We ran DFT-r2SCAN on Zr₃Al₂ in No. 127 and found that its shear modulus is 73.0 GPa, its Young's modulus is 180 GPa, its Poisson ratio is 0.23, its density is 5.30 g/cm³, its hydrostatic bulk modulus is 111 GPa and its universal anisotropy index is 0.58. Measurements on Zr3Al2 (P42/mnm) find a density of 5.34 g/cm³ (X-ray density).
We ran r2SCAN with HSE06 band edges on F on Se's site in Cu2InAlSe4 in I-42m (in the growth that favours it most) and found that its formation energy with Fermi level at valence band top (charge +1) is 1.23 eV, its formation energy with Fermi level at valence band top (charge 0) is 2.10 eV and its formation energy with Fermi level at valence band top (charge -1) is 2.99 eV.
We ran DFT-r2SCAN on YPdTl in No. 189 and found that its nearest neighbours (Pd–Tl) is 2.81 Å and its nearest neighbours (Y–Pd) is 3.04 Å.
When Fe₂Pt₃Au in No. 123 is calculated with DFT-r2SCAN, the states at the Fermi level per eV per atom of its element (Fe 3d) is 0.98, the states at the Fermi level per eV per atom of its element (Pt 5d) is 0.34 and the states at the Fermi level per eV per atom of its element (Au 5d) is 0.20.
We ran r2SCAN+rVV10 on WCl₆ (tungsten(VI) chloride) in No. 148 and found that its mean electron mass is 1.70 electron masses.
When Sr4Pd3Ge in Pmm2 is calculated with DFT-r2SCAN, the energy of formation is -0.62 eV per atom.
When Na8AmSi6O18 in R-3m is calculated with DFT-r2SCAN, the electron mass (in the ab plane) is 16 m_e.
When TiSnSi in C2/c is calculated with DFT-r2SCAN, the volume is 17.7 Å³ per atom.
We ran r2SCAN+rVV10 on monoclinic CuAl(001) covered by fcc Ni(111) and found that its work of separation is 3.62 J/m², its shortest distance across is 2.33 Å and its contact potential is 1.10 eV.
We ran DFT-PBEsol on Ta₂MoGa₂ in No. 127 and found that its energy of formation is -0.21 eV per atom.
When Ce₂InGe₂ in No. 127 is calculated with DFT-r2SCAN, the quadrupole coupling size (Ge) is 54.4 MHz and the highest NQR line (Ge) is 9.07 MHz.
We ran DFT-r2SCAN on Y₂Ag₂Zn₃ in No. 12 and found that its resistivity times mean free path along worst axis is 25.0 ×10⁻¹⁶ Ω m².
When TlGeTe₂ in No. 14 is calculated with DFT-r2SCAN, the net moment is 0.00 μB per atom.
When trirutile LiNbWO₆ is calculated with DFT-r2SCAN, the mean electron mass is 1.90 electron masses.
We ran DFT-r2SCAN on LaPd₂ZnAl in No. 129 (remark: metallic, and in good metals electrons carry most of the heat) and found that its bulk over shear modulus is 5.95, its longitudinal sound speed is 4.02 km/s, its transverse sound speed is 1.49 km/s, its mean sound speed is 1.69 km/s, its Debye temperature is 187 K and its minimum lattice thermal conductivity is 0.54 W/(m K).
We ran r2SCAN+rVV10 with HSE06 band edges on Vac_O in C₁₆H₁₀Cl₄O₆Zn in No. 2 (2i, frac. coords. 0.17 0.54 0.57, atomic μ fixed by the host's decomposition phases) (remark: Its formation energy is below zero at every Fermi level, so either the crystal takes up this defect in bulk, or a competing phase that would limit it isn't listed) and found that its formation energy with Fermi level at valence band top (charge 0) is -0.32 eV.
When CuMnGaS3 in P1 (spins parallel) is calculated with PBEsol+U, the largest spin moment on one atom is 4.180 μB.
When TiMn₂Pt₉ in No. 123 is calculated with DFT-r2SCAN, the states at Fermi level with spin-orbit coupling is 0.79 per eV per atom and the cohesive energy with spin-orbit coupling is 5.43 eV/atom.
When La3PuO8 in Cmcm is calculated with r2SCAN+U, the nearest neighbours (Pu–O) is 1.96 Å and the nearest neighbours (La–O) is 2.35 Å.
We ran r2SCAN+rVV10 with HSE06 band edges on a monoclinic Pd₅B₂(100)/monoclinic ZrSe₃(001) stack (remark: this method failed a lab check: a barrier's change between two metals on one substrate) and found that its electron barrier is 0.44 eV and its hole barrier is 0.50 eV.
We ran r2SCAN, against HSE06's band edges on Tl on Si's site in zinc-blende GeSi in F-43m and found that its defect's acceptor level, above the valence-band top is 0.21 eV and its defect's deepest level, from the nearer band edge is 0.21 eV.
When HgGeTe in No. 156 is calculated with r2SCAN+SOC (remark: The undoped crystal's own electrons and holes change the coefficient by 10 μV/K or more up to 10²¹ per cm³ at 300 K, up to 10²¹ at 600 K and up to 10²¹ at 900 K, and the second set's often at heavier doping and lower temperature too. Those values, of which some even have their sign reversed, hang on the overlap, and on giving electrons and holes the same relaxation time. r2SCAN can close a real gap. HSE06 gives these bands no gap), the undoped conductivity over relaxation time (300 K) is 290 ×10¹⁸ per Ω m s, the undoped conductivity over relaxation time (600 K) is 290 ×10¹⁸ per Ω m s and the undoped conductivity over relaxation time (900 K) is 290 ×10¹⁸ per Ω m s.
We ran DFT-r2SCAN on LaFeGa₂ in No. 65 and found that its electrons per atom (filled shells, Ga 4s) is 1.2, its band centre from the Fermi level (filled shells, Ga 4s) is -6.46 eV, its electrons per atom (filled shells, Ga 4p) is 2.3 and its band centre from the Fermi level (filled shells, Ga 4p) is -2.34 eV.
When ZnSb₂O₃Cl₂ in No. 62 is calculated with r2SCAN+rVV10 and r2SCAN, the strongest infrared line is 545 cm-1, the strongest infrared line's intensity is 1310 km/mol, the total infrared intensity is 4617 km/mol and the highest polar longitudinal frequency is 810 cm-1.
When a stack of two MoSe₂ monolayers is calculated with r2SCAN+rVV10 (remark: this method failed a lab check: work of separation), the work of separation is 0.353 J/m².
When KCeCu₂P₂ in No. 164 is calculated with DFT-r2SCAN, the permittivity at 633 nm (ε1) is 9.3 and the permittivity at 633 nm (ε2) is 12.
When Fm-3m BaO(100) on R-3m KHoS2(10-11) is calculated with r2SCAN+rVV10 with HSE06 band edges (remark: 4f levels left out), the valence offset (film less substrate) is 1.57 eV and the conduction offset (film less substrate) is 1.61 eV.
When glassy Ge₂₁In₂₀P₁₂Se₄₇ is calculated with r2SCAN+rVV10 (remark: a learned potential made the glass), the density is 4.97 g/cm³.
We ran MS1 on Ga_Zn in cubic antiperovskite Fe₃ZnC (1 in every 8 substituted) and found that its density of states within about 0.4 eV of the Fermi level is 0.845 states/eV per atom, its spin polarisation near the Fermi level is -32.24 %, its net spin moment of the cell is 49.72 μB and its largest spin moment on one atom is 2.216 μB.
We ran PET-OMat-S (machine-learned potential) on Nb₂WCo₄Ag in No. 47 (+3% uniaxial strain parallel to [100]) and found that its energy relative to the unstrained cell is 4.065 meV/atom and its uniaxial stress, positive in tension is 3.128 GPa.
When SnGe(PO₄)₂ in No. 12 is calculated with DFT-r2SCAN, the bulk modulus is 88 GPa.
We ran DFT-r2SCAN on ZrCrGe2 in Pbam and found that its bulk modulus is 111 GPa.